Calculated properties

crystal & space group & method & result \\
\hline
intermetallic Fe$_{2}$PtPdNi$_{2}$ & P4/mmm & r2SCAN & volume of the unit cell (Z = 1) 76.36 Å³ \\
Y$_{15}$VO$_{16}$(O$_{2}$)$_{8}$ & Cm & r2SCAN & unit cell volume (Z = 2) 1214 Å³ \\
BaCa$_{2}$S$_{3}$ (barium calcium sulfide) & Immm & MS1 & conventional cell volume (Z = 2) 338.4 Å³ \\
SrCd$_{3}$F$_{8}$ (strontium cadmium fluoride) & Pm-3m & PET-OMat-S (machine-learned potential) & conventional cell volume (12 atoms) 174.1 Å³ \\
Fe4Si3Ge5 & C2 & optPBE-vdW & cell volume V (24 atoms) 392.4 Å³ \\
half-Heusler YAuSn & F-43m & MACE-MPA-0 (machine-learned potential) & unit cell volume (Z = 4) 307.5 Å³ \\
CaCoIrGe$_{2}$ (calcium cobalt iridium germanide) & I-4m2 & r2SCAN & volume of the conventional unit cell (Z = 2) 170.6 Å³ \\
SbNS$_{2}$Cl$_{6}$ & Immm & PET-OMAD-S+D3(BJ) (machine-learned potential) & unit cell volume 475.0 Å³; number of atoms in the cell 20 \\